{"formula": "tetragonal Cu₂₄PdTi₄Mo₃Se₃₂", "sg": "I4̄2m", "xc": "r2SCAN", "unit-cell volume [Å³]": 2810, "number of atoms in the cell": 128}
{"formula": "Ba2Mg2SiGe", "sg": "Pmc21", "xc": "MACE-MPA-0 (machine-learned potential)", "unit-cell volume [Å³]": 343.2, "number of formula units Z": 2, "volume per atom [Å³]": 28.60}
{"formula": "Ba", "sg": "Fm-3m", "xc": "r2SCAN", "unit-cell volume [Å³]": 267.0, "number of atoms in the cell": 4, "volume per atom [Å³]": 66.75}
{"formula": "Li3Sb(OH)6Cl2", "sg": "P63mc", "xc": "r2SCAN+rVV10", "unit-cell volume [Å³]": 368.3, "number of formula units Z": 2}
{"formula": "half-Heusler GdPtBi", "xc": "PET-OMat-S (machine-learned potential)", "unit-cell volume [Å³]": 312.8, "number of formula units Z": 4}
{"formula": "orthorhombic Ba₂PdAuAl₄", "sg": "Amm2", "xc": "r2SCAN", "unit-cell volume (Z = 2) [Å³]": 401.3}
{"formula": "trigonal Bi₂SbTe₅", "sg": "P3̄m1", "xc": "r2SCAN+rVV10", "unit-cell volume (Z = 6) [Å³]": 1641}
{"formula": "rhombohedral ZrNb₄", "sg": "R3̄m", "xc": "OFR2", "unit-cell volume (hexagonal axes, 15 atoms) [Å³]": 277.1}